First-principles data

We ran DFT (r2SCAN) on tetragonal BiPd2F11 in I4/mcm and found that its 11 component of the elastic stiffness tensor in Voigt notation is 126 GPa, its 12 component of the elastic stiffness tensor in Voigt notation is 81.9 GPa, its 13 component of the elastic stiffness tensor in Voigt notation is 60.5 GPa, its 33 component of the elastic stiffness tensor in Voigt notation is 117 GPa, its 44 component of the elastic stiffness tensor in Voigt notation is 45.1 GPa and its 66 component of the elastic stiffness tensor in Voigt notation is 58.1 GPa.
We ran PBE0 on the complex formed by Mg replacing Hf and C replacing O in m-HfO2 and found that its charge-state transition level (+/2+) referenced to the VBM is 3.83 eV, its charge-state transition level (0/+) referenced to the VBM is 3.91 eV, its charge-state transition level (2−/0) referenced to the VBM is 4.11 eV and its charge-state transition level (4−/2−) referenced to the VBM is 4.30 eV.
We ran DFT (r2SCAN) on rhombohedral Ca3Gd4O9 in R3 and found that its P_sp is 18.2 μC cm⁻², its upper limit of the energy barrier to polarisation reversal is 7.6 meV/atom, its polar double-well depth (upper bound) is 7.6 meV/atom, its intrinsic coercive field E_c (upper bound) is 6.7 MV/cm and its total-energy difference E(nonpolar reference) − E(polar) is 7.6 meV/atom.
We ran HSE06+SOC on cubic PbSe2 in Pa-3 and found that its intrinsic charge-carrier density (n_i, 300 K) is 3.5e+15 per cm³, its intrinsic charge-carrier density (n_i, 600 K) is 3.2e+17 per cm³ and its intrinsic charge-carrier density (n_i, 900 K) is 3.1e+18 per cm³.
When Pr2O2S (01-11) grown on Sb2Se3 (100) is calculated with r2SCAN+rVV10, the W_sep is 0.396 J m-2, the shortest interfacial contact distance is 2.20 Å and the interface dipole potential is -0.671 eV.
When holes in monoclinic Mg2TiTa2N6 in C2/m is calculated with r2SCAN+SOC (remark: The undoped crystal's own electrons and holes change the coefficient by 10 μV/K or more up to 10¹⁸ per cm³ at 900 K, and the second set's often at heavier doping and lower temperature too. Those values hang on the gap, and on giving electrons and holes the same relaxation time. r2SCAN usually makes a gap too narrow. HSE06 gives these bands a gap of 1.65 eV), the maximum power factor divided by relaxation time at 300 K with a Seebeck coefficient magnitude of at least 100 μV/K is 18 ×10¹⁰ W/(m K² s).
We ran DFT-PBEsol on Zr3GeO8 in I-42m (+1.5% shear strain between [001] and [110]) and found that its static k value is 24.4.
We ran DFT (r2SCAN) on HP2-SiS2 in P21/c and found that its mean Bader atomic volume of silicon is 5.9 Å^3 and its mean Bader atomic volume of sulfur is 31.2 Å^3.
When cubic MnTe in Fm-3m is calculated with hybrid DFT (HSE06) (remark: not the ground state), the net magnetization is 2.48 Bohr magnetons per atom.
We ran DFT (r2SCAN) on Cu2Au6Ge in C2/m and found that its density of states at the Fermi energy including spin-orbit interaction is 0.31 per eV per atom.
When YPdAs2 in P4/nmm is calculated with DFT-PBEsol, the DOS within ~0.2 eV of E_F is 0.729 states/eV per atom, the G_Hill is 43.05 GPa, the modulus of elasticity (Hill average) is 112.5 GPa, the elastic constant C11 is 151.1 GPa, the elastic constant C12 is 70.06 GPa and the elastic constant C13 is 71.53 GPa.
When ScP in Fm-3m (on the lattice of GaP) is calculated with WC, the DOS within ~0.2 eV of E_F is 0.132 states/eV per atom.
We ran DFT-PBEsol on alpha-NbPt3(102) and found that its WF is 5.10 eV.
We ran r2SCAN+rVV10 on LiPb (10-11) grown on PtSe2 (0001) and found that its W_sep is 0.94 J m-2, its shortest interfacial contact distance is 2.49 Å and its work function of LiPb minus that of PtSe2 is -2.21 eV.
When H at an interstitial site in tetragonal Al4C2SeS in I-4 is calculated with r2SCAN with HSE06 band edges, the charge-state transition level (−/+) referenced to the VBM is 1.87 eV and the charge-state transition level (−/+) under the CBM is 0.42 eV.
When tetragonal CaNiPdAs2 in I-4m2 is calculated with DFT (r2SCAN), the N(E_F) is 0.41 per eV per atom.
When orthorhombic Zr6Co5Cu in Immm is calculated with r2SCAN+SOC, the local orbital moment on Cu for spin quantisation along the a axis is 0.006 μB and the local orbital moment on Cu for spin quantisation along the c axis is 0.006 μB.
We ran HSE06+SOC on electrons in Ba3V2Se8 in R-3m and found that its S (600 K, doping 1e+18 cm⁻³) is -742 μV K⁻¹, its S (600 K, doping 1e+19 cm⁻³) is -543 μV K⁻¹, its S (600 K, doping 1e+20 cm⁻³) is -345 μV K⁻¹ and its S (600 K, doping 1e+21 cm⁻³) is -144 μV K⁻¹.
When the complex formed by Zn replacing Ga and C replacing O in monoclinic Ga2O3 is calculated with hybrid DFT (HSE06) (remark: the host may rearrange around C_O–Zn_Ga(+5); C_O–Zn_Ga(+5) may not be converged; shallow levels aren't counted), the highest thermodynamically stable charge state is 5 e.
We ran MACE-MPA-0 (machine-learned potential) on monoclinic La3Ni4Ga2 in C2/m (biaxial ε_∥ = -1.6%, (100) plane) and found that its energy relative to the unstrained structure is 2.828 meV/atom and its average in-plane stress (σ_xx + σ_yy)/2 (tensile > 0) is -1.368 GPa.
When amorphous BaO on InGaAs2 is calculated with r2SCAN with hybrid band edges (remark: a learned potential made the glass; this method failed its lab check), the conduction band discontinuity (barrier for electrons) is 1.873 eV and the valence band discontinuity (barrier for holes) is 1.303 eV.
We ran DFT (r2SCAN) on the (210) surface of Ba2AlNbO6 in Fm-3m and found that its surface formation energy is 1.22 J m-2.
When antisite Ti on the Zr sublattice in monoclinic Zr5Ti7O24 in Pc (lattice site 2a (0 0.08 0), growth environment most favourable for its incorporation) is calculated with r2SCAN with HSE06 band edges (remark: Its formation energy is below zero at every Fermi level, so either the crystal takes up this defect in bulk, or a competing phase that would limit it isn't listed), the E_f(q = +2, E_F = E_VBM) is -1.81 eV.
When Fr2Hf(BO3)2 in R-3m is calculated with DFT (r2SCAN), the average Bader charge of Fr is 0.87 e, the average Bader charge of Hf is 2.80 e, the average Bader charge of B is 2.41 e and the average Bader charge of O is -1.56 e.